Calculated properties

DFT (r2SCAN) run on trigonal ZrCo3Ga2 (P-3m1) finished: net magnetic moment = 0.00 μB/atom
r2SCAN+U run on ZnV3O8 (Iba2) finished: net magnetic moment = 0.08 μB/atom
DFT (r2SCAN) run on cubic Cr3Ge (Pm-3n) finished: net magnetic moment = 0.00 μB/atom
DFT (r2SCAN) run on hexagonal Zr3CoNiAuAl3 (P-6) finished: net magnetic moment = 0.00 μB/atom
DFT (r2SCAN) run on tetragonal VFeRh4Zn2 (P4/mmm) finished: net magnetic moment = 0.63 μB/atom
DFT (r2SCAN) run on monoclinic Ba4ZnSn (C2/c) finished: net magnetic moment = 0.16 μB/atom
r2SCAN+rVV10 run on r-boron nitride finished: net magnetic moment = 0.00 μB/atom
r2SCAN+U+rVV10 run on monoclinic MnICl3 (P2_1/c) finished: net magnetic moment = 0.00 μB/atom
DFT (r2SCAN) run on hexagonal ThIrAlH2 (P6_3/mmc) finished: net magnetic moment = 0.08 μB/atom
r2SCAN+rVV10 run on rhombohedral ScSb3S6 (R-3) finished: net magnetic moment = 0.00 μB/atom
DFT (r2SCAN) run on rhombohedral Am2ON (R-3m) finished: net magnetic moment = 3.25 μB/atom
DFT (r2SCAN) run on monoclinic Ba5Mg4Au4 (C2/m) (remark: the magnetic order is undecided) finished: net magnetic moment = 0.06 μB/atom
DFT (r2SCAN) run on monoclinic Sr2SmMgN3 (P2_1) (remark: 4f moments left out) finished: net magnetic moment = 0.00 μB/atom
DFT (r2SCAN) run on monoclinic MgTa2N4 (Cc) finished: net magnetic moment = 0.00 μB/atom
DFT (r2SCAN) run on monoclinic NiAuSe2 (P2_1/m) finished: net magnetic moment = 0.00 μB/atom
DFT (r2SCAN) run on tetragonal TaTiCo6 (I4mm), 1/1 SL (remark: doubtful) finished: net magnetic moment = 0.68 μB/atom
DFT (r2SCAN) run on Ca3(PO4)2 (R-3m) finished: net magnetic moment = 0.00 μB/atom
AM05 run on B2 TiAu (Pm-3m), at 2.5 GPa (remark: doubtful) finished: net magnetic moment = 0.00 μB/atom
HSE06+D3 run on trigonal Sr2CaH6 (P-3m1) finished: net magnetic moment = 0.00 μB/atom
OFR2 run on rhombohedral BaRuPb2O6 (R-3), same cell size and shape as CaRuPb2O6 finished: net magnetic moment = 0.14 μB/atom
r2SCAN+rVV10 run on triclinic AgNbSiS4 (P-1) finished: net magnetic moment = 0.00 μB/atom
r2SCAN+U run on TlCeCoF6 (P-31c) finished: net magnetic moment = 0.44 μB/atom
BEEF-vdW run on monoclinic TiAgIn (C2/m), (100) surface, 14.3 Å thick film finished: net magnetic moment = 0.29 μB/atom
DFT (r2SCAN) run on cubic Fe3Pd (Pm-3n) finished: net magnetic moment = 2.29 μB/atom
vdW-DF-cx run on triclinic MnAsSe4 (P-1) finished: net magnetic moment = 0.38 μB/atom
r2SCAN+rVV10 run on CaNiIn2 (Cmcm) finished: net magnetic moment = 0.00 μB/atom
DFT (r2SCAN) run on monoclinic Sc4In5Ga2 (P2/m) finished: net magnetic moment = 0.00 μB/atom
DFT (r2SCAN) run on rhombohedral NiCr3S6 (R-3) finished: net magnetic moment = 0.64 μB/atom
DFT (LDA) run on cubic MnPtPdZn (F-43m), at 4 gigapascals finished: net magnetic moment = 1.01 μB/atom
LDA+U run on tetragonal Cs2SrMnI2Br4 (I4/mmm) finished: net magnetic moment = 0.50 μB/atom
DFT (r2SCAN) run on Zr4CoNi (I422) finished: net magnetic moment = 0.00 μB/atom
r2SCAN+U run on trigonal BaUTaO6 (P-31c) finished: net magnetic moment = 0.11 μB/atom